First-principles data

formula & symmetry & system & theory & remark & mean lengths of the given structures bonds (In–P) [Å] & mean lengths of the given structures bonds (Sb–P) [Å] \\
\hline
Sb0.364In0.636P & F-43m & randomly substituted solid solution & r2SCAN+rVV10 & The cell didn't keep the structure that is given, since its atoms moved up to 1.6 Å from their sites, so its values are those of a distorted form & 2.57 & 2.70 \\